First-principles data

Crystal, System, Method, Remark, Result
amorphous Al40O60, "indium on the aluminum site (In_Al), averaged over sites", hybrid DFT (HSE06), this method missed its lab check; a learned potential made the glass; only 1 of 6 sites gave a value, "unrelaxed charge transition level from E_VBM, +1 → 0 in the +1 geometry 2.08 eV; +1 → 0 charge transition level below the conduction band bottom, atoms fixed in the relaxed structure of charge state +1 3.23 eV"
amorphous Al28.57Mg14.29O57.14, "osmium on the magnesium site (Os_Mg), averaged over sites", hybrid DFT (HSE06), this method missed its lab check; a learned potential made the glass, "unrelaxed charge transition level from E_VBM, +1 → 0 in the +1 geometry 4.66 eV; +1 → 0 charge transition level below the conduction band bottom, atoms fixed in the relaxed structure of charge state +1 0.51 eV; unrelaxed charge transition level from E_VBM, 0 → +1 in the 0 geometry 1.80 eV; 0 → +1 charge transition level below the conduction band bottom, atoms fixed in the relaxed structure of charge state 0 3.38 eV; unrelaxed charge transition level from E_VBM, -1 → 0 in the -1 geometry 2.81 eV; -1 → 0 charge transition level below the conduction band bottom, atoms fixed in the relaxed structure of charge state -1 2.37 eV"
amorphous Si3N4, "Be on Si's site, mean over sites", hybrid DFT (HSE06), this method missed its lab check in oxides; a learned potential made the glass; only 2 of 6 sites gave a value, "unrelaxed charge transition level from E_VBM, -2 → -1 in the -2 geometry 0.66 eV; -2 → -1 charge transition level below the conduction band bottom, atoms fixed in the relaxed structure of charge state -2 3.80 eV"
amorphous O60Sn20Zn20, "phosphorus on the tin site (P_Sn), averaged over sites", hybrid DFT (HSE06), this method missed its lab check; a learned potential made the glass; only 1 of 6 sites gave a value, "unrelaxed charge transition level from E_VBM, -1 → 0 in the -1 geometry 0.32 eV; -1 → 0 charge transition level below the conduction band bottom, atoms fixed in the relaxed structure of charge state -1 2.09 eV"
amorphous Al25Hf12.5O62.5, "cadmium on the aluminum site (Cd_Al), averaged over sites", hybrid DFT (HSE06), this method missed its lab check; a learned potential made the glass; only 3 of 6 sites gave a value, "unrelaxed charge transition level from E_VBM, 0 → -1 in the 0 geometry 2.45 eV; 0 → -1 charge transition level below the conduction band bottom, atoms fixed in the relaxed structure of charge state 0 3.41 eV"
amorphous Ga40O60, "iron on the gallium site (Fe_Ga), averaged over sites", hybrid DFT (HSE06), this method missed its lab check; a learned potential made the glass; only 1 of 6 sites gave a value, "unrelaxed charge transition level from E_VBM, -2 → -1 in the -2 geometry 2.42 eV; -2 → -1 charge transition level below the conduction band bottom, atoms fixed in the relaxed structure of charge state -2 1.45 eV"
amorphous Al50N50, "hafnium on the aluminum site (Hf_Al), averaged over sites", hybrid DFT (HSE06), this method missed its lab check in oxides; a learned potential made the glass; only 1 of 6 sites gave a value, "unrelaxed charge transition level from E_VBM, 0 → -1 in the 0 geometry 3.99 eV; 0 → -1 charge transition level below the conduction band bottom, atoms fixed in the relaxed structure of charge state 0 -0.38 eV"
amorphous O75W25, "oxygen-site vacancy (V_O), averaged over sites", hybrid DFT (HSE06), this method missed its lab check; a learned potential made the glass; only 1 of 6 sites gave a value, "unrelaxed charge transition level from E_VBM, +2 → +1 in the +2 geometry 3.64 eV; +2 → +1 charge transition level below the conduction band bottom, atoms fixed in the relaxed structure of charge state +2 0.12 eV; unrelaxed charge transition level from E_VBM, -1 → 0 in the -1 geometry 2.60 eV; unrelaxed charge transition level from E_VBM, -2 → -1 in the -2 geometry 3.64 eV; -2 → -1 charge transition level below the conduction band bottom, atoms fixed in the relaxed structure of charge state -2 0.12 eV"
amorphous Ge33.33O66.67, "interstitial chlorine atom (Cl_i), averaged over sites", hybrid DFT (HSE06), this method missed its lab check; a learned potential made the glass; only 2 of 6 sites gave a value, "unrelaxed charge transition level from E_VBM, +1 → 0 in the +1 geometry 4.99 eV; +1 → 0 charge transition level below the conduction band bottom, atoms fixed in the relaxed structure of charge state +1 0.23 eV; unrelaxed charge transition level from E_VBM, 0 → +1 in the 0 geometry -0.21 eV; 0 → +1 charge transition level below the conduction band bottom, atoms fixed in the relaxed structure of charge state 0 5.43 eV"
amorphous Hf18.18N18.18O45.45Si18.18, "silver on the silicon site (Ag_Si), averaged over sites", hybrid DFT (HSE06), this method missed its lab check in oxides; a learned potential made the glass; only 2 of 6 sites gave a value, "unrelaxed charge transition level from E_VBM, -1 → 0 in the -1 geometry 0.31 eV; -1 → 0 charge transition level below the conduction band bottom, atoms fixed in the relaxed structure of charge state -1 4.14 eV"
amorphous Ca10Mg10O60Si20, "chromium on the magnesium site (Cr_Mg), averaged over sites", hybrid DFT (HSE06), this method missed its lab check; a learned potential made the glass; HSE06 spreads holes too much in silica, "unrelaxed charge transition level from E_VBM, -1 → 0 in the -1 geometry 3.29 eV; -1 → 0 charge transition level below the conduction band bottom, atoms fixed in the relaxed structure of charge state -1 2.44 eV"
amorphous Si4O5N2, "Nb on Si's site, mean over sites", hybrid DFT (HSE06), this method missed its lab check in oxides; a learned potential made the glass; HSE06 spreads holes too much in silica, "unrelaxed charge transition level from E_VBM, -1 → 0 in the -1 geometry 2.64 eV; -1 → 0 charge transition level below the conduction band bottom, atoms fixed in the relaxed structure of charge state -1 2.90 eV"
"non-crystalline indium-gallium-zinc-oxygen (14.3 at.% In, 14.3 at.% Ga, 14.3 at.% Zn and 57.1 at.% O)", "Au_{In}, arithmetic mean over sites", hybrid DFT (HSE06), this method missed its lab check; a learned potential made the glass; only 2 of 6 sites gave a value, "unrelaxed charge transition level from E_VBM, 0 → +1 in the 0 geometry -0.06 eV; 0 → +1 charge transition level below the conduction band bottom, atoms fixed in the relaxed structure of charge state 0 2.76 eV; unrelaxed charge transition level from E_VBM, 0 → -1 in the 0 geometry 3.48 eV; 0 → -1 charge transition level below the conduction band bottom, atoms fixed in the relaxed structure of charge state 0 -0.92 eV"
amorphous Hf33.33O66.67, "electrons trapped by the film itself, averaged over sites", hybrid DFT (HSE06), this method missed its lab check; a learned potential made the glass; often inside a band, "unrelaxed charge transition level from E_VBM, -1 → -2 in the -1 geometry 5.87 eV; -1 → -2 charge transition level below the conduction band bottom, atoms fixed in the relaxed structure of charge state -1 -0.23 eV"
amorphous La18.18O63.64Si18.18, "oxygen self-interstitial (O_i), averaged over sites", hybrid DFT (HSE06), this method missed its lab check; a learned potential made the glass, "unrelaxed charge transition level from E_VBM, -1 → -2 in the -1 geometry 4.02 eV; -1 → -2 charge transition level below the conduction band bottom, atoms fixed in the relaxed structure of charge state -1 1.87 eV"
amorphous O66.67Zr33.33, "lithium on the zirconium site (Li_Zr), averaged over sites", hybrid DFT (HSE06), this method missed its lab check; a learned potential made the glass, "unrelaxed charge transition level from E_VBM, -2 → -3 in the -2 geometry 2.87 eV; -2 → -3 charge transition level below the conduction band bottom, atoms fixed in the relaxed structure of charge state -2 2.33 eV"
amorphous In40O60, "iron on the indium site (Fe_In), averaged over sites", hybrid DFT (HSE06), this method missed its lab check; a learned potential made the glass, "unrelaxed charge transition level from E_VBM, +1 → 0 in the +1 geometry 2.30 eV; +1 → 0 charge transition level below the conduction band bottom, atoms fixed in the relaxed structure of charge state +1 -0.14 eV; unrelaxed charge transition level from E_VBM, -1 → 0 in the -1 geometry 1.93 eV; -1 → 0 charge transition level below the conduction band bottom, atoms fixed in the relaxed structure of charge state -1 0.18 eV"
amorphous O66.67Si33.33, "holes trapped by the film itself, averaged over sites", hybrid DFT (HSE06), this method missed its lab check; a learned potential made the glass; HSE06 spreads holes too much in silica, "unrelaxed charge transition level from E_VBM, +2 → +1 in the +2 geometry 4.52 eV; +2 → +1 charge transition level below the conduction band bottom, atoms fixed in the relaxed structure of charge state +2 2.96 eV"
amorphous Al20La20O60, "interstitial sodium atom (Na_i), averaged over sites", hybrid DFT (HSE06), this method missed its lab check; a learned potential made the glass; only 2 of 6 sites gave a value, "unrelaxed charge transition level from E_VBM, 0 → +1 in the 0 geometry 3.52 eV; 0 → +1 charge transition level below the conduction band bottom, atoms fixed in the relaxed structure of charge state 0 1.72 eV"
amorphous Al25O62.5Si12.5, "interstitial hydrogen atom (H_i), averaged over sites", hybrid DFT (HSE06), this method missed its lab check; a learned potential made the glass; HSE06 spreads holes too much in silica, "unrelaxed charge transition level from E_VBM, 0 → -1 in the 0 geometry 5.64 eV; 0 → -1 charge transition level below the conduction band bottom, atoms fixed in the relaxed structure of charge state 0 0.09 eV"
amorphous O60Sc40, "interstitial carbon atom (C_i), averaged over sites", hybrid DFT (HSE06), this method missed its lab check; a learned potential made the glass; often inside a band, "unrelaxed charge transition level from E_VBM, +2 → +3 in the +2 geometry -0.24 eV; +2 → +3 charge transition level below the conduction band bottom, atoms fixed in the relaxed structure of charge state +2 5.72 eV"
amorphous La40O60, "interstitial titanium atom (Ti_i), averaged over sites", hybrid DFT (HSE06), this method missed its lab check; a learned potential made the glass, "unrelaxed charge transition level from E_VBM, +3 → +4 in the +3 geometry 1.85 eV; +3 → +4 charge transition level below the conduction band bottom, atoms fixed in the relaxed structure of charge state +3 2.92 eV; unrelaxed charge transition level from E_VBM, +1 → +2 in the +1 geometry 3.08 eV; +1 → +2 charge transition level below the conduction band bottom, atoms fixed in the relaxed structure of charge state +1 1.70 eV"
amorphous O60Y40, "sulfur on the oxygen site (S_O), averaged over sites", hybrid DFT (HSE06), this method missed its lab check; a learned potential made the glass, "unrelaxed charge transition level from E_VBM, +2 → +1 in the +2 geometry 4.85 eV; +2 → +1 charge transition level below the conduction band bottom, atoms fixed in the relaxed structure of charge state +2 0.29 eV; unrelaxed charge transition level from E_VBM, +1 → 0 in the +1 geometry 2.51 eV; +1 → 0 charge transition level below the conduction band bottom, atoms fixed in the relaxed structure of charge state +1 2.65 eV; unrelaxed charge transition level from E_VBM, 0 → +1 in the 0 geometry -0.01 eV; 0 → +1 charge transition level below the conduction band bottom, atoms fixed in the relaxed structure of charge state 0 5.17 eV"
amorphous O60Sr20Ti20, "interstitial carbon atom (C_i), averaged over sites", hybrid DFT (HSE06), this method missed its lab check; a learned potential made the glass; only 3 of 6 sites gave a value, "unrelaxed charge transition level from E_VBM, +3 → +2 in the +3 geometry 3.55 eV; +3 → +2 charge transition level below the conduction band bottom, atoms fixed in the relaxed structure of charge state +3 1.27 eV; unrelaxed charge transition level from E_VBM, +1 → 0 in the +1 geometry 4.68 eV; unrelaxed charge transition level from E_VBM, 0 → -1 in the 0 geometry 4.84 eV; 0 → -1 charge transition level below the conduction band bottom, atoms fixed in the relaxed structure of charge state 0 0.03 eV"